{"formula": "SrNb₄O₆", "sg": "P4/mmm, tetragonal", "xc": "r²SCAN, from the Fermi surface", "average plasma frequency [eV]": 3.04}
{"formula": "NaW3Te3", "sg": "P63/m", "xc": "r²SCAN+rVV10, from the Fermi surface", "average plasma frequency [eV]": 1.73}
{"formula": "Ba₃N", "sg": "P6₃/mcm, hexagonal", "xc": "r²SCAN+rVV10, from the Fermi surface", "average plasma frequency [eV]": 2.58}
{"formula": "PaRuGe", "sg": "Pnma, orthorhombic", "xc": "r²SCAN, from the Fermi surface", "average plasma frequency [eV]": 2.00}
{"formula": "MgAu₂", "sg": "Pnma, orthorhombic", "xc": "r²SCAN+rVV10, from the Fermi surface", "average plasma frequency [eV]": 6.93}